[Boltzmann equation in r2SCAN] MgHg₂Te₃ in Cc: ratio of κ_L in the most conductive direction to that in the least conductive at 300 K (Boltzmann transport, r²SCAN) = 1.18, κ_lat along the lowest-conductivity axis (T = 300 K, BTE, r²SCAN) = 0.51 W/(m·K), average phonon linewidth-to-frequency ratio at 300 K from the Boltzmann transport equation with r2SCAN = 7.07 %, r2SCAN direction-averaged lattice thermal conductivity κ_L at 300 K = 0.54 W/(m·K)
[Boltzmann equation in r2SCAN] cochromite (CoCr₂O₄) (remark: without scattering by spins): ratio of κ_L in the most conductive direction to that in the least conductive at 300 K (Boltzmann transport, r²SCAN) = 1.00, κ_lat along the lowest-conductivity axis (T = 300 K, BTE, r²SCAN) = 49.91 W/(m·K), r2SCAN direction-averaged lattice thermal conductivity κ_L at 300 K = 49.91 W/(m·K)